Task: estimate the r²SCAN result for Ge2Pd5Y2 in P4/mmm.
Answer: density of electronic states at ε_F 0.32 per eV per atom

Q: What does r²SCAN give for Ga2In2Y5 in Cmce?
A: The density of electronic states at ε_F is 0.71 per eV per atom.

Task: estimate the r²SCAN result for As4HfScY2 in P2/m.
Answer: density of electronic states at ε_F 0.21 per eV per atom

Q: What does r²SCAN give for As2CaNiRh in P4/nmm?
A: The density of electronic states at ε_F is 0.62 per eV per atom.

Task: estimate the r²SCAN result for NiPtZr4 in I422.
Answer: density of electronic states at ε_F 1.01 per eV per atom

Task: estimate the r²SCAN result for Hf2ZrCo4As4 in Pm.
Answer: density of electronic states at ε_F 0.33 per eV per atom

Task: estimate the r²SCAN result for Au4Ga3La2Sb in P-4m2.
Answer: density of electronic states at ε_F 0.43 per eV per atom

Task: estimate the r²SCAN result for LuFe2B2 in I4/mmm.
Answer: density of electronic states at ε_F 0.31 per eV per atom

Q: What does r²SCAN give for Mg5Al9 in R-3m?
A: The density of electronic states at ε_F is 0.38 per eV per atom.

Task: estimate the r²SCAN result for Hf2MnAl in P4/mmm.
Answer: density of electronic states at ε_F 0.22 per eV per atom

Q: What does r²SCAN give for Ag5Au2Pd2 in P-1?
A: The density of electronic states at ε_F is 0.27 per eV per atom.

Q: What does r²SCAN give for CoGaTa in P-62m?
A: The density of electronic states at ε_F is 0.072 per eV per atom.

Task: estimate the r²SCAN result for Al2TaZr2 in P4/mbm.
Answer: density of electronic states at ε_F 0.74 per eV per atom

Task: estimate the r²SCAN result for Al2Ga2Sn in I4/mmm.
Answer: density of electronic states at ε_F 0.31 per eV per atom

Task: estimate the r²SCAN result for GdFeSi in P4/nmm.
Answer: density of electronic states at ε_F 0.49 per eV per atom

Q: What does r²SCAN give for Ir2Sr2Zn in Immm?
A: The density of electronic states at ε_F is 0.45 per eV per atom.

Task: estimate the r²SCAN result for AlCuNiZr in F-43m.
Answer: density of electronic states at ε_F 0.39 per eV per atom

Q: What does r2SCAN+U give for Br8KPu2 in P-1?
A: The density of electronic states at ε_F is 0.51 per eV per atom.

Q: What does r²SCAN give for MnP3Rh4Y2 in P-4m2?
A: The density of electronic states at ε_F is 0.47 per eV per atom.

Task: estimate the r²SCAN result for ZrNb5C4 in C2/m.
Answer: density of electronic states at ε_F 0.40 per eV per atom

Q: What does r²SCAN give for Zr2Au3 in P4/nmm?
A: The density of electronic states at ε_F is 0.41 per eV per atom.

Q: What does r²SCAN give for Ga4RhRu3 in Pmmm?
A: The density of electronic states at ε_F is 0.73 per eV per atom.

Task: estimate the r2SCAN+U result for NiPO4 in Pnma.
Answer: density of electronic states at ε_F 0.14 per eV per atom

Q: What does r²SCAN give for Ag4AlIn2 in Cm?
A: The density of electronic states at ε_F is 0.29 per eV per atom.

Q: What does r²SCAN give for CoCu2S8Sn3 in R-3m?
A: The density of electronic states at ε_F is 0.24 per eV per atom.

Task: estimate the r2SCAN+rVV10 result for Ce3S8ScTl3 in R-3m.
Answer: density of electronic states at ε_F 0.99 per eV per atom

Task: estimate the r²SCAN result for FeNiPt in Cc.
Answer: density of electronic states at ε_F 0.68 per eV per atom

Task: estimate the r²SCAN result for Bi2IrO8Pd in P2/m.
Answer: density of electronic states at ε_F 0.25 per eV per atom

Q: What does r²SCAN give for Ca2Cu2LaSi4Zn2 in Immm?
A: The density of electronic states at ε_F is 0.31 per eV per atom.

Task: estimate the r²SCAN result for Sc3Sn4Y2 in P21/c.
Answer: density of electronic states at ε_F 0.48 per eV per atom

Q: What does r²SCAN give for HoOs2Si2 in I4/mmm?
A: The density of electronic states at ε_F is 0.51 per eV per atom.

Task: estimate the r2SCAN+U result for FeNi3O24P6Sn2 in R3.
Answer: density of electronic states at ε_F 0.25 per eV per atom